Calculated properties

crystal; space group; system; method; remark; bulk elastic modulus [GPa]
lithium magnesium cadmium antimonide Li2MgCdSb2; P-4m2, no. 115; -; r²SCAN; -; 41
Ni2HfGa; P63/mmc; -; r²SCAN; -; 174
potassium lanthanum chloride KLaCl4; P4/mmm, no. 123; keeping the KLaBr4 lattice; PBEsol; -; 13
Mo2Mn2CuAl2B2; Cmmm, no. 65; -; r²SCAN; -; 164
Cs3K3TeS2Se3; R3, no. 146; -; r²SCAN; -; 15
intermetallic ZrRuRhGa; F-43m, no. 216; -; HSEsol; -; 227
potassium yttrium cobalt oxide K2YCoO4; Pm, no. 6; -; PBEsol; -; 67
niobium nickel carbide Nb4Ni2C; Fd-3m, no. 227; -; r²SCAN; -; 219
HfSi2GeO8; Cmm2; -; SevenNet-l3i5 (machine-learned potential); -; 226
chromium cobalt ruthenium silicide CrCoRuSi; F-43m, no. 216; -; r²SCAN; -; 250
FeOTe; Pmma; -; r2SCAN+rVV10; -; 100
intermetallic ZrTi2Pd; P4/mmm, no. 123; -; EAM (force field); doubtful: it relaxed to a cell whose proportions differ from the given one's by over 8%; 131